Calculated properties

According to r²SCAN+rVV10, amorphous La32Lu30Al20Hf18 oxide (remark: a learned potential made the glass) has a gravimetric density of 7.277 g/cm^3, a modulus of elasticity of 116.045 GPa, an average cation coordination number of 6.013, a mean nearest-neighbour bond distance of 2.250 Å and an energy of formation of -3.643 eV per atom.

At the r²SCAN+rVV10 level, Sr₅Nb₂O₁₀ (P2₁, No. 4) shows a volumetric mass density of 5.03 g/cm^3 and an E_coh of 6.22 eV per atom.

At the DFT-r2SCAN level, Ti₃CoS₆ (R3̄, No. 148) shows a volumetric mass density of 3.974 g/cm^3, a mean NN distance of 2.354 Å, a lattice constant a of 5.851 Å, a c lattice constant of 16.70 Å and an average nearest-neighbor distance at the 6-coordinate Co site of 2.325 Å.

At the r²SCAN+U level, LiNiRuO4 (Imma) shows a volumetric mass density of 5.15 g/cm^3, an energy relative to competing phases of 15 meV per atom and a density of states at the Fermi level of 0.07 per eV per atom.

At the r²SCAN+U level, Li₄Mn₃O₈ (R3̄m, No. 166) shows a volumetric mass density of 3.85 g/cm^3 and an energy relative to competing phases of 45 meV per atom.

At the DFT-r2SCAN level, Nb5BeSi2 (I4/mcm) shows a volumetric mass density of 6.95 g/cm^3, an energy relative to competing phases of 114 meV per atom, an E_coh of 6.16 eV per atom and a density of states at the Fermi level of 0.44 per eV per atom.

According to DFT-r2SCAN, Hg₃Ti₆N₄ (P6₃/mmc, No. 194) has a volumetric mass density of 9.08 g/cm^3, an E_coh of 5.02 eV per atom and a density of states at the Fermi level of 0.293 per eV per atom.

According to r²SCAN+rVV10, Pb₂UTeO₈ (P2₁/c, No. 14) has a volumetric mass density of 8.57 g/cm^3, an energy relative to competing phases of -21 meV per atom and an E_coh of 5.14 eV per atom.

According to r²SCAN+rVV10, amorphous 88.1TiO₂–8.3PbO–3.6Nb₂O₅ (mol%) (remark: a learned potential made the glass) has a specific mass of 4.56 g/cm^3.

According to DFT-r2SCAN, amorphous W68Ti17Al15 (remark: a learned potential made the glass; some cells are partly ordered) has a specific mass of 14.0 g/cm^3.

At the r²SCAN+rVV10 level, In2Te5(I) (Cc) shows a volumetric mass density of 5.87 g/cm^3, an energy relative to competing phases of -6 meV per atom and an E_coh of 2.85 eV per atom.

According to DFT-r2SCAN, K₂Zn₃Sn₂Sb₆ (I4̄, No. 82) has a volumetric mass density of 5.20 g/cm^3, an energy relative to competing phases of 59 meV per atom and an E_coh of 2.36 eV per atom.